Calculated properties

Calculations on Sr2CaTeO6 (P21/c) with r2SCAN+U, scaled to measurement yield an energy of Mn²⁺'s emission from r2SCAN+U of 2.27 eV.